Computed values

Q: What does SevenNet-l3i5 (machine-learned potential) give for tetragonal CuRuTi₂ (space group P4/mmm, tetragonal)?
A: The polycrystalline shear modulus in the Voigt-Reuss-Hill approximation is 48.16 GPa, the isotropic Young's modulus in the Voigt–Reuss–Hill (VRH) scheme is 131.9 GPa, the elastic stiffness coefficient c11 is 230.1 GPa, the elastic stiffness coefficient c12 is 142.3 GPa, the elastic stiffness coefficient c13 is 148.0 GPa and the elastic stiffness coefficient c33 is 188.8 GPa.

Q: What does PET-OMAD-S (machine-learned potential) give for cubic NbO (space group Pm3̄m, cubic)?
A: The polycrystalline shear modulus in the Voigt-Reuss-Hill approximation is 117.3 GPa, the isotropic Young's modulus in the Voigt–Reuss–Hill (VRH) scheme is 302.0 GPa, the elastic stiffness coefficient c11 is 474.5 GPa, the elastic stiffness coefficient c12 is 117.4 GPa, the elastic stiffness coefficient c44 is 88.01 GPa and the Poisson's ratio (Voigt–Reuss–Hill average) is 0.287.